Formula & Space group & Theory & Result \\
\hline
ordered GaAs₀.₅P₀.₅ & Pmc2₁ & DFT-r2SCAN & unit-cell volume (8 atoms) 171.6 Å³; volume per atom 21.45 Å³ \\
Ti₃Y₂O₇S₂ & Amm2 & DFT-HSE06 & unit-cell volume 392.6 Å³; number of atoms in the cell 28; volume per atom 14.02 Å³ \\
GaIn₅As₂Sb₄ & Cm & DFT-r2SCAN & conventional cell volume (24 atoms) 764.2 Å³ \\
SmTl₉Te₆ & I4/m & r²SCAN+rVV10 & conventional cell volume 1048 Å³; number of atoms in the cell 32 \\